Computed values

[DFT (r2SCAN)] SnCuTi2 (space group P4/mmm, No. 123): unit cell volume (Z = 1) = 66.72 Å³, volume per atom = 16.68 Å³
[r2SCAN+rVV10] CsAl3F10 (space group Immm): volume of the conventional unit cell = 723.5 Å³, number of atoms in the cell = 56
[PET-OMat-S (machine-learned potential)] AlSc3N4 (space group P-43m, No. 215): unit cell volume = 108.8 Å³, number of atoms in the cell = 8, volume per atom = 13.60 Å³
[vdW-DF3-opt2] Cs4H3Br (space group Pmmm, No. 47): unit-cell volume = 290.9 Å³, number of formula units Z = 1, volume per atom = 36.36 Å³